formula & space group & case & functional & remark & result \\
\hline
K3TiCl7 & Cm & - & r2SCAN+rVV10 & - & heat of formation -2.1 eV/atom \\
CuNi40IrTe32 & Pm & - & DFT (r2SCAN) & the magnetic order is undecided & maximum local moment m$_{max}$ 0.54 μB; saturation magnetic polarisation J$_s$ 0.00 T; modulus of the electron spin polarization P(E$_F$) 10 %; min(E$_{non}$-FM) − E$_{FM}$ -4 meV per magnetic atom \\
Nb3 Sb2 Te5 & I$\bar{4}$3m & Te vacancy defect (v$_{\mathrm{Te}}$), site 8c at 0.34 0.34 0.34, in the growth that favours it most & r2SCAN with HSE06 band edges & - & formation energy for E$_F$ in the middle of the band gap 2.42 eV \\
Ca2 Rh3 Zn1 & R$\bar{3}$m & - & hybrid DFT (HSE06) & without LO-TO splitting & top zone-centre optical mode 254 cm^-1 \\